{"formula": "GaMg2Y", "sg": "No. 123", "xc": "DFT-r2SCAN", "main component V_zz of the EFG tensor at Ga [×10²¹ V/m²]": 6.69, "η_Q(Ga)": 0.00, "Ga quadrupolar coupling constant C_Q (absolute value) [MHz]": 27.7, "highest-frequency Ga NQR line [MHz]": 13.8}
{"formula": "GaTi2Si", "sg": "No. 11", "xc": "DFT-r2SCAN", "main component V_zz of the EFG tensor at Ga [×10²¹ V/m²]": -2.08, "η_Q(Ga)": 0.97, "Ga quadrupolar coupling constant C_Q (absolute value) [MHz]": 8.59, "highest-frequency Ga NQR line [MHz]": 4.93, "main component V_zz of the EFG tensor at Si [×10²¹ V/m²]": -1.09, "η_Q(Si)": 0.56}